Simulation summary

## BiMgIn2O6 [R3, no. 146]
DFT (r2SCAN) results
Mg quadrupolar coupling constant CQ (absolute value): 2.18 MHz
Mg NQR frequency ν_NQR (highest line): 0.655 MHz

## ZnCoP2O7 [C2, no. 5]
r2SCAN+U results
Co quadrupolar coupling constant CQ (absolute value): 113 MHz
Co NQR frequency ν_NQR (highest line): 23.1 MHz
EFG tensor eigenvalue Vzz for P: 6.58 ×10²¹ V/m²
EFG asymmetry (P): 0.05

## LiTl2VCl5 [Cmc2_1, no. 36]
r2SCAN+U+rVV10 results
V quadrupolar coupling constant CQ (absolute value): 1.79 MHz
V NQR frequency ν_NQR (highest line): 0.364 MHz

## CsK2Ag2Cl7 [I4/mmm, no. 139]
r2SCAN+rVV10 results
K quadrupolar coupling constant CQ (absolute value): 1.19 MHz
K NQR frequency ν_NQR (highest line): 0.596 MHz

## ScZr [C2/m, no. 12]
DFT (r2SCAN) results
Zr quadrupolar coupling constant CQ (absolute value): 23.0 MHz
Zr NQR frequency ν_NQR (highest line): 6.39 MHz

## ScNb2Ga4 [I4/mmm, no. 139]
DFT (r2SCAN) results
Nb quadrupolar coupling constant CQ (absolute value): 73.7 MHz
Nb NQR frequency ν_NQR (highest line): 12.3 MHz
EFG tensor eigenvalue Vzz for Ga: -9.43 ×10²¹ V/m²
EFG asymmetry (Ga): 0.07
Ga quadrupolar coupling constant CQ (absolute value): 39.0 MHz
Ga NQR frequency ν_NQR (highest line): 19.5 MHz

## B4 MgS
DFT (r2SCAN) results
S quadrupolar coupling constant CQ (absolute value): 0.259 MHz
S NQR frequency ν_NQR (highest line): 0.130 MHz

## Rb2NaAlAs2 [Ibam, no. 72]
r2SCAN+rVV10 results
Na quadrupolar coupling constant CQ (absolute value): 2.94 MHz
Na NQR frequency ν_NQR (highest line): 1.54 MHz
EFG tensor eigenvalue Vzz for Al: -0.049 ×10²¹ V/m²
EFG asymmetry (Al): 0.75
Al quadrupolar coupling constant CQ (absolute value): 0.173 MHz
Al NQR frequency ν_NQR (highest line): 0.048 MHz